Calculated properties

1. Ba$_{2}$Mg$_{2}$As$_{2}$O (P6$_{3}$/mmc): PBEsol conventional cell volume (14 atoms) 340.9 Å³
2. GaP (R$\bar{3}$m): GFN1-xTB (tight binding) conventional cell volume (hexagonal axes, 12 atoms) 282.7 Å³, volume per atom 23.55 Å³
3. CdPbSe$_{2}$ (Pmc2$_{1}$): HSE06 conventional cell volume (Z = 2) 268.0 Å³
4. TlInZrSe3 (P21/m): r2SCAN+rVV10 conventional cell volume 328.6 Å³, number of atoms in the cell 12, volume per atom 27.38 Å³
5. Sc$_{2}$SbSe (R$\bar{3}$m): mBEEF conventional cell volume (hexagonal axes) 274.3 Å³, number of atoms in the cell 12, volume per atom 22.86 Å³
6. α-PbO2-type SnO$_{2}$ (Pbcn): PET-MAD-S 1.6 (machine-learned potential) conventional cell volume (12 atoms) 142.5 Å³
7. Bi$_{2}$ScLuO$_{6}$ (P3m1): vdW-DF2 conventional cell volume (Z = 1) 150.8 Å³
8. Ag16Hg8Ge7IrS32 (P1): r2SCAN conventional cell volume (Z = 1) 1477 Å³